Simulation summary

## cubic TaN(100) with a tetragonal MgF2(110) overlayer
r2SCAN+rVV10 results
remark: an idealized interface; this method failed its lab check
inverse interface capacitance with relaxed ions: -4.2 m²/F
added equivalent oxide thickness with relaxed ions: -1.5 Å